Calculations on Au2 Cu1 Pt1 [P4/mmm] with r2SCAN yield a unscreened plasma energy of free electrons of 6.87 eV, a least unscreened plasma energy over polarisations of 6.75 eV, a lowest plasmon of 22.00 eV, a plasmonic quality −ε1/ε2 at 633 nm of 0.49, a sunlight absorbed by an opaque piece of 33 % and a daylight through a 10 nm film of 27 %.
With r²SCAN+rVV10, we obtain for O13 P4 Sb2 [C2/c] a mean Bader basin volume (Sb) of 17.3 Å³, a mean Bader basin volume (P) of 2.8 Å³ and a mean Bader basin volume (O) of 15.3 Å³.
Calculations on NiWAs2 [P63/mmc] (on the lattice of NiWP2) with HSE06 yield a density of states within about 0.2 eV of the Fermi level of 0.177 states/eV per atom, a shear modulus (Hill average) of 132.3 GPa, a Young's modulus (Hill average) of 348.6 GPa, an elastic constant C11 of 423.9 GPa, an elastic constant C12 of 235.1 GPa and an elastic constant C13 of 273.8 GPa.
With r2SCAN, we obtain for the zinc sulfide (001)–ScIr interface an interface energy of 0.11 J/m².
With r²SCAN+U+rVV10, we obtain for Br2 Cl2 Ni1 Rb2 [Cmmm] a field gradient Vzz (Cl) of 10.0 ×10²¹ V/m², a field gradient's asymmetry (Cl) of 0.45, a quadrupole coupling size (Cl) of 19.8 MHz and a highest NQR line (Cl) of 10.2 MHz.
Calculations on C4 Mg1 Sc8 [C2/m] with r2SCAN yield a states at the Fermi level per eV per atom of its element (Sc 3d) of 0.78 and a states at the Fermi level per eV per atom of its element (C 2p) of 0.054.
Calculations on Bi2 In6 P1 Sb3 [Cm] (+2% [001] uniaxial strain) with r2SCAN yield a density of states within about 0.4 eV of the Fermi level of 0.074 states/eV per atom, an energy relative to the unstrained cell of 2.216 meV/atom and a uniaxial stress, positive in tension of 1.057 GPa.
Calculations on CsNpBr6 [R-3m] with r²SCAN+rVV10 yield a nearest neighbours (Np–Br) of 2.68 Å and a nearest neighbours (Cs–Br) of 3.83 Å.
Calculations on In2 S1 Se2 [I4₁md] with HSEsol yield a calculated band gap of 2.30 eV.
Calculations on Bi1 F4 K1 [P4/mmm] with SevenNet-l3i5 (machine-learned potential) yield a lowest optical phonon at the zone centre (negative if imaginary) of 15.87 cm⁻¹.
Calculations on Cu1 Pt1 Zn2 [I4/mmm] with r2SCAN yield a states at Fermi level with spin-orbit coupling of 0.29 per eV per atom and a cohesive energy with spin-orbit coupling of 3.38 eV/atom.
With r2SCAN, we obtain for Ag2 B1 Ga1 Se4 [I4̄] (remark: signs depend on the cell's orientation) an electrons' part of the Pockels coefficient (r41) of -2.18 pm/V, an electrons' part of the Pockels coefficient (r63) of -2.08 pm/V, an electrons' part of the Pockels coefficient (r51) of 2.17 pm/V and an electrons' part of the Pockels coefficient (r13) of 2.07 pm/V.